Computed values

orthorhombic Ag3AsS4 (Pmn21, orthorhombic), hydrogen interstitial | the study of a defect in DD-RSH-CAM (with r²SCAN's lattice and size correction) | acceptor charge transition level (CTL) of the defect above EV in DD-RSH-CAM 1.36 eV | distance of the deepest charge transition level from the closer band edge, calculated with DD-RSH-CAM 0.87 eV | Hi donor transition level below the CBM, calculated with DD-RSH-CAM 0.87 eV | ΔE_form(H_i, q = +1, EF = E_VBM) from DD-RSH-CAM with a H2(g) reservoir -0.05 eV